Simulation summary

crystal & space group & theory & remark & result \\
\hline
tetragonal SiSn & #115 & DFT (r2SCAN) & - & lowest optical phonon frequency at Γ (imaginary shown as negative) 43.34 cm-1; average lattice thermal conductivity at 300 K 17.77 W/(m·K); κ$_{lat}$ ⊥ c at 300 K 21.02 W/(m·K); κ$_{l}$,avg (300 K, no isotope scattering) 19.22 W/(m·K) \\
Pnma CaZrO3(010) on Fm-3m Ag(100) & - & r2SCAN+rVV10 & it rests on a soft mode; this method missed its lab check & cross-plane DC dielectric constant of the film 46.8 \\
RbUO3Br & P21/m & DFT (r2SCAN) & - & hole eff. mass (b direction) 2.6 m₀; hole effective mass at 2 degrees from the crystallographic a direction 5.7 m₀; hole effective mass m$_{h}$* at 2° from the (001) normal 49 m₀ \\
monoclinic Ni$_{2}$SrC$_{2}$ & #6 & DFT (r2SCAN) & - & formation energy from the elements -0.10 eV/atom \\
Hf4GeC2Bi & P-6m2 & DFT (r2SCAN) & - & small-sphere absorption in water over the 400–700 nm range 17 μm²/μm³; small-sphere absorption in water over the 700–1350 nm range 5.7 μm²/μm³ \\
tetragonal Fe$_{2}$CeSi$_{2}$ & #139 & DFT (r2SCAN) & - & Si 3p orbital occupancy per atom 3.0; mean energy of the filled silicon 3p states measured from the Fermi level -3.08 eV \\
orthorhombic In$_{9}$Ag$_{2}$Ba$_{3}$ & #71 & DFT (r2SCAN) & - & small-sphere absorption in water over the 400–700 nm range 15 μm²/μm³; small-sphere absorption in water over the 700–1350 nm range 4.2 μm²/μm³ \\
tetragonal AuFeTi$_{2}$ & #123 & DFT (r2SCAN) & - & Ti 3d orbital occupancy per atom 2.9; mean energy of the filled titanium 3d states measured from the Fermi level -2.02 eV; Fe 3d orbital occupancy per atom 6.8; mean energy of the filled iron 3d states measured from the Fermi level -2.31 eV; Au 5d orbital occupancy per atom 9.6; mean energy of the filled gold 5d states measured from the Fermi level -5.39 eV \\
Y2Pd4Ga3Ge & P-4m2 & DFT (r2SCAN) & - & average QTAIM charge of Y 1.79 e; average QTAIM charge of Pd -0.98 e; average QTAIM charge of Ga 0.15 e; average QTAIM charge of Ge -0.14 e \\
rhombohedral IrPbK$_{3}$O$_{6}$ & #167 & DFT (r2SCAN) & - & oxygen electric field gradient (V$_{zz}$) -7.00 ×10²¹ V/m²; EFG asymmetry parameter η at the O site 0.82; unsigned quadrupole coupling constant (QCC) of O 4.34 MHz; highest O NQR frequency 1.18 MHz \\
TiRu2RhAl2 & Cmmm & MACE-MPA-0 (machine-learned potential) & - & cell volume per atom 13.9 Å³/atom \\
(110) tetragonal Ga$_{2}$BeGeAs$_{4}$ surface & #121 & r2SCAN+rVV10 & - & surface energy σ 0.96 J/m^2 \\